Calculated properties

glassy Si0.58Al0.42O0.73N0.7; r2SCAN (remark: a learned potential made the glass); static k value 8.011